Q: What does DFT (PBEsol) give for LiAlTi2O6 (space group Pmm2)?
A: The volume of the unit cell is 130.7 Å³, the number of atoms in the cell is 10 and the volume per atom is 13.07 Å³.